{"formula": "layered NbLiO₂", "case": "(10-10) in-plane biaxial strain of -1%", "xc": "SOGGA", "remark": "without LO-TO splitting", "highest phonon wavenumber at q = 0 (without LO–TO splitting) [cm^-1]": 717}
{"formula": "tetragonal KBC₄N₄", "sg": "I4₁/a", "xc": "r2SCAN", "remark": "without LO-TO splitting", "highest phonon wavenumber at q = 0 (without LO–TO splitting) [cm^-1]": 2301}
{"formula": "rhombohedral indium cobalt nickel antimonide (In₂CoNiSb₂)", "sg": "R3m", "case": "(10-10) in-plane biaxial strain of +1%", "xc": "PBEsol", "remark": "without LO-TO splitting", "highest phonon wavenumber at q = 0 (without LO–TO splitting) [cm^-1]": 193}
{"formula": "monoclinic calcium manganese oxide (Ca₂Mn₃O₈)", "sg": "C2/m", "xc": "r2SCAN+U", "remark": "without LO-TO splitting", "highest phonon wavenumber at q = 0 (without LO–TO splitting) [cm^-1]": 690}
{"formula": "AuSnBi", "sg": "F-43m", "xc": "MACE-MPA-0 (machine-learned potential)", "remark": "without LO-TO splitting", "highest phonon wavenumber at q = 0 (without LO–TO splitting) [cm^-1]": 86}
{"formula": "rhombohedral Mg₃Cd₂S₂Te₃", "sg": "R3m", "case": "+2% (0001) biaxial strain, out-of-plane dimension fixed", "xc": "HSE06", "remark": "without LO-TO splitting", "highest phonon wavenumber at q = 0 (without LO–TO splitting) [cm^-1]": 304}
{"formula": "tetragonal IrCs₂Br₄Cl₂", "sg": "I4/mmm", "xc": "r2SCAN+rVV10", "remark": "without LO-TO splitting", "highest phonon wavenumber at q = 0 (without LO–TO splitting) [cm^-1]": 301}
{"formula": "AuIrTe2", "sg": "R-3m", "xc": "PET-OMat-S (machine-learned potential)", "remark": "without LO-TO splitting", "highest phonon wavenumber at q = 0 (without LO–TO splitting) [cm^-1]": 216}
{"formula": "monoclinic zirconium ruthenium silicide (Zr₃Ru₂Si₄)", "sg": "C2/m", "xc": "PET-OMat-S (machine-learned potential)", "remark": "without LO-TO splitting", "highest phonon wavenumber at q = 0 (without LO–TO splitting) [cm^-1]": 442}
{"formula": "hexagonal Mn3Sn", "sg": "P63/mmc", "xc": "r2SCAN", "remark": "without LO-TO splitting", "highest phonon wavenumber at q = 0 (without LO–TO splitting) [cm^-1]": 230}
{"formula": "rhombohedral barium zirconium phosphide (BaZrP₂)", "sg": "R-3m", "xc": "PET-OMat-S (machine-learned potential)", "remark": "without LO-TO splitting", "highest phonon wavenumber at q = 0 (without LO–TO splitting) [cm^-1]": 305}
{"formula": "orthorhombic lutetium silicide (LuSi)", "sg": "Cmcm", "xc": "HSE06", "remark": "without LO-TO splitting", "highest phonon wavenumber at q = 0 (without LO–TO splitting) [cm^-1]": 367}
{"formula": "tetragonal magnesium copper hafnium telluride (MgCu₂HfTe₄)", "sg": "I-42m", "case": "(001) in-plane biaxial strain of -2%", "xc": "r2SCAN", "remark": "without LO-TO splitting", "highest phonon wavenumber at q = 0 (without LO–TO splitting) [cm^-1]": 256}
{"formula": "cubic ZrAuGa intermetallic", "sg": "F-43m", "xc": "PET-OMat-S (machine-learned potential)", "remark": "without LO-TO splitting", "highest phonon wavenumber at q = 0 (without LO–TO splitting) [cm^-1]": 188}
{"formula": "tetragonal strontium magnesium platinum germanide (SrMg₂PtGe)", "sg": "I4mm", "xc": "PBEsol", "remark": "without LO-TO splitting", "highest phonon wavenumber at q = 0 (without LO–TO splitting) [cm^-1]": 280}
{"formula": "MgHf2Ir", "sg": "Fm-3m", "xc": "PBEsol", "remark": "without LO-TO splitting", "highest phonon wavenumber at q = 0 (without LO–TO splitting) [cm^-1]": 298}
{"formula": "orthorhombic NbAg₃Se₂Te₂", "sg": "Cmm2", "xc": "PBEsol", "remark": "without LO-TO splitting", "highest phonon wavenumber at q = 0 (without LO–TO splitting) [cm^-1]": 284}
{"formula": "CoPd3Sn4", "sg": "P-3m1", "xc": "MACE-MPA-0 (machine-learned potential)", "remark": "without LO-TO splitting", "highest phonon wavenumber at q = 0 (without LO–TO splitting) [cm^-1]": 197}
{"formula": "tetragonal ordered In₀.₇₅Al₀.₂₅P", "sg": "I-42m", "xc": "PBEsol", "remark": "without LO-TO splitting", "highest phonon wavenumber at q = 0 (without LO–TO splitting) [cm^-1]": 414}
{"formula": "orthorhombic titanium nickel germanide (TiNiGe)", "sg": "Pnma", "case": "+1.5% (001) biaxial strain, out-of-plane dimension fixed", "xc": "PBEsol", "remark": "without LO-TO splitting", "highest phonon wavenumber at q = 0 (without LO–TO splitting) [cm^-1]": 300}
{"formula": "InSiTe3", "sg": "P-31m", "xc": "r2SCAN+rVV10", "remark": "without LO-TO splitting", "highest phonon wavenumber at q = 0 (without LO–TO splitting) [cm^-1]": 488}
{"formula": "orthorhombic TiNF", "sg": "Pmmn", "xc": "r2SCAN+rVV10", "remark": "without LO-TO splitting", "highest phonon wavenumber at q = 0 (without LO–TO splitting) [cm^-1]": 668}
{"formula": "rhombohedral ordered Ta₀.₈Nb₀.₂", "sg": "R-3m", "xc": "PBEsol", "remark": "without LO-TO splitting", "highest phonon wavenumber at q = 0 (without LO–TO splitting) [cm^-1]": 179}
{"formula": "cubic ruthenium gallium germanide (RuGaGe)", "sg": "F-43m", "xc": "vdW-DF3-opt2", "remark": "without LO-TO splitting", "highest phonon wavenumber at q = 0 (without LO–TO splitting) [cm^-1]": 180}